Formula	Symmetry	Method	Lowest principal value of ρe-ph at 300 K from the r2SCAN functional [uOhm cm]
Zr8C2N3	C2/m, No. 12	DFT (r2SCAN)	57.58